Simulation summary

LaLuV2O8 (space group I-4m2) was studied in CHGNet 0.3.0 (machine-learned potential), where its second-order elastic constant C44 equals 25.65 GPa, its VRH Poisson's ratio equals 0.377, its longitudinal sound velocity vl (polycrystalline) equals 5.342 km s⁻¹, its transverse elastic wave velocity in the polycrystal equals 2.373 km s⁻¹ and its θD^el equals 328.5 K. Within SevenNet-l3i5+D3(BJ) (machine-learned potential), Sc2CF2 (space group R-3m) is found to have a second-order elastic constant C44 of 21.37 GPa and a VRH Poisson's ratio of 0.280. Within MACE-MPA-0 (machine-learned potential), Rb2In2PbSn (space group P4mm) is found to have a second-order elastic constant C44 of 5.85 GPa, a VRH Poisson's ratio of 0.271, a longitudinal sound velocity vl (polycrystalline) of 2.078 km s⁻¹, a transverse elastic wave velocity in the polycrystal of 1.164 km s⁻¹ and a θD^el of 114.6 K. Zr4W (space group I4/m) was studied in PET-OMat-S (machine-learned potential), where its second-order elastic constant C44 equals 19.66 GPa, its VRH Poisson's ratio equals 0.375, its longitudinal sound velocity vl (polycrystalline) equals 3.767 km s⁻¹, its transverse elastic wave velocity in the polycrystal equals 1.685 km s⁻¹ and its θD^el equals 203.0 K. Cr3NbZr2N6 (space group P3m1) was studied in PET-OMat-S (machine-learned potential), where its second-order elastic constant C44 equals 129.5 GPa, its VRH Poisson's ratio equals 0.265, its longitudinal sound velocity vl (polycrystalline) equals 7.235 km s⁻¹, its transverse elastic wave velocity in the polycrystal equals 4.090 km s⁻¹ and its θD^el equals 623.4 K. Ti3Ni3GeSi2 (space group P-62m) was studied in MACE-MPA-0 (machine-learned potential), where its second-order elastic constant C44 equals 112.8 GPa, its VRH Poisson's ratio equals 0.294, its longitudinal sound velocity vl (polycrystalline) equals 6.323 km s⁻¹, its transverse elastic wave velocity in the polycrystal equals 3.417 km s⁻¹ and its θD^el equals 476.6 K. Within GFN1-xTB (tight binding), In3P2As (space group P63mc) is found to have a second-order elastic constant C44 of 16.60 GPa, a VRH Poisson's ratio of 0.348, an empirical Vickers hardness estimate of 3.208 GPa, a longitudinal sound velocity vl (polycrystalline) of 4.302 km s⁻¹, a transverse elastic wave velocity in the polycrystal of 2.078 km s⁻¹ and a θD^el of 231.6 K. Within r²SCAN, Ti2MoNi (space group P4/mmm) (keeping the Ti2MoPd lattice) is found to have a second-order elastic constant C44 of 29.00 GPa, a VRH Poisson's ratio of 0.362, a longitudinal sound velocity vl (polycrystalline) of 5.178 km s⁻¹, a transverse elastic wave velocity in the polycrystal of 2.409 km s⁻¹ and a θD^el of 323.0 K. TiTa2Nb3 (space group P4/mmm) was studied in PET-OMAD-S (machine-learned potential), where its second-order elastic constant C44 equals 12.48 GPa, its VRH Poisson's ratio equals 0.446, its longitudinal sound velocity vl (polycrystalline) equals 3.891 km s⁻¹, its transverse elastic wave velocity in the polycrystal equals 1.219 km s⁻¹ and its θD^el equals 159.6 K. PbB2HfSe6 (space group R-3) was studied in MACE-MPA-0 (machine-learned potential), where its second-order elastic constant C44 equals 14.03 GPa, its VRH Poisson's ratio equals 0.330, its longitudinal sound velocity vl (polycrystalline) equals 3.337 km s⁻¹, its transverse elastic wave velocity in the polycrystal equals 1.680 km s⁻¹ and its θD^el equals 189.9 K. Within GGA-PBEsol, BeHg3S4 (space group P-43m) is found to have a second-order elastic constant C44 of 32.22 GPa, a VRH Poisson's ratio of 0.348, a longitudinal sound velocity vl (polycrystalline) of 3.761 km s⁻¹, a transverse elastic wave velocity in the polycrystal of 1.815 km s⁻¹ and a θD^el of 216.5 K. Co4Pd5 (space group I4/mmm) was studied in EAM (force field), where its second-order elastic constant C44 equals 93.29 GPa, its VRH Poisson's ratio equals 0.358, its longitudinal sound velocity vl (polycrystalline) equals 5.124 km s⁻¹, its transverse elastic wave velocity in the polycrystal equals 2.407 km s⁻¹ and its θD^el equals 340.0 K. Within GFN1-xTB (tight binding), ordered Sn0.125Ge0.875 (space group P-4m2) is found to have a second-order elastic constant C44 of 35.54 GPa, a VRH Poisson's ratio of 0.309, an empirical Vickers hardness estimate of 4.539 GPa, a longitudinal sound velocity vl (polycrystalline) of 4.591 km s⁻¹, a transverse elastic wave velocity in the polycrystal of 2.413 km s⁻¹ and a θD^el of 274.0 K. MnPdN2 (space group I-42d) was studied in PET-OMat-S (machine-learned potential), where its second-order elastic constant C44 equals 14.86 GPa, its VRH Poisson's ratio equals 0.445, its longitudinal sound velocity vl (polycrystalline) equals 5.727 km s⁻¹, its transverse elastic wave velocity in the polycrystal equals 1.799 km s⁻¹ and its θD^el equals 271.6 K. Within GGA-PBEsol, NaICl2 (space group P63/mmc) is found to have a second-order elastic constant C44 of -1.25 GPa. Within SevenNet-l3i5 (machine-learned potential), Zn2InN (space group R-3m) is found to have a second-order elastic constant C44 of 4.93 GPa, a VRH Poisson's ratio of 0.408, a longitudinal sound velocity vl (polycrystalline) of 3.370 km s⁻¹, a transverse elastic wave velocity in the polycrystal of 1.330 km s⁻¹ and a θD^el of 177.9 K.